Simulation summary

Crystal & Symmetry & Method & Result \\
\hline
sodium dineptunate & C2/m & r2SCAN+U & cell volume (44 atoms) 626.1 Å³ \\
Au4Pb2As2PSb & Cm & PBEsol & cell volume 491.2 Å³; number of atoms in the cell 20 \\
InGaAl₂O₆ (indium gallium aluminum oxide) & R3 & SevenNet-l3i5 (machine-learned potential) & cell volume (hexagonal axes) 303.0 Å³; number of atoms in the cell 30 \\
KAg₂SbS₃ & P-1 & HSE06+D3 & cell volume 654.1 Å³; number of formula units Z 4; volume per atom 23.36 Å³ \\